When SrCo<sub>2</sub>Al<sub>9</sub> in No. 191 is calculated with DFT (r2SCAN), the Δa/a<sub>0</sub> in percent at a ΔV/V<sub>0</sub> of 1% is 0.33 and the percent change in lattice parameter c per 1% change in volume is 0.34.
We ran DFT (r2SCAN) on Y3NiGa3Sn2 in P-62m and found that its L* value is 78, its a* (CIELAB colour) is 0.00, its CIE 1976 b* coordinate is 1 and its CIELAB chroma is 1.